Computed values

baddeleyite-type HfO₂, interstitial N atom neighboring substitutional F on the O site; HSE06 hybrid DFT (remark: F_O–N_i can rearrange into a lower defect; N_i can rearrange into a lower defect); E_bind for Fermi level at the host's own trapped hole's level (positive = bound) -0.37 eV; E_bind for Fermi level in the middle of the gap (positive = bound) 0.58 eV; E_bind for neutral pair from neutral constituents (positive = bound) 3.53 eV